Simulation summary

Formula	Space group	System	Method	Computed electronic band gap [eV]
AuFeF₅	C2/c	-	r²SCAN+rVV10	1.13
NbBi₃O₇	C222₁	+0.8% (010) biaxial strain	TM	2.03